DFT results

DFT (r2SCAN) run on MgCd₃Ga₅ (Fmm2, orthorhombic) finished: longest Mg bond length in the first coordination shell = 3.064 angstrom